Q: What does r²SCAN+rVV10 give for C7H3N2O6Rb (space group C2/c)?
A: The conduction-band effective mass is 3.40 m₀.